DFT results

filled skutterudite LaOs₄P₁₂ / GGA-PBE / net magnetisation per formula unit: 0.00 μ_B
Ga5BiP4 in P-3m1 / r2SCAN+rVV10 / net moment per formula unit: 0.00 μB
rhombohedral YAgGe₂Te₄ in R3m, #160 / r²SCAN / magnetic moment per formula unit: 0.00 μB
orthorhombic TiVO₄ (titanium vanadium oxide) in Amm2, #38 / r2SCAN+U (remark: the magnetic order is undecided) / magnetic moment: 1.00 μB per formula unit
tetragonal VBe₁₆Ge₁₅As₃₂ in P-4, #81 / r2SCANh (remark: the magnetic order is undecided) / total magnetic moment per formula unit: 1.00 μB
In3W4Se11 in P3 / vdW-DF3-opt2 / net magnetisation per formula unit: 0.00 μ_B
tetragonal CsSc₂Ge₂ (cesium scandium germanide) in I4/mmm, #139 / r2SCAN+rVV10 / total spin moment: 0.00 μB per formula unit
monoclinic Cs₂PbCoBr₆ (cesium lead cobalt bromide) in C2/m, #12 / r2SCAN+U+rVV10 / net moment per formula unit: 0.00 μB